Formula & Symmetry & Theory & Result \\
\hline
tetragonal Bi$_{2}$Pd & - & PET-OMat-S (machine-learned potential) & volume of the conventional unit cell 154.1 Å³; number of atoms in the cell 6 \\
CuAlC2O6 & R-3 & MACE-MPA-0 (machine-learned potential) & volume of the conventional unit cell (hexagonal axes, Z = 3) 292.3 Å³ \\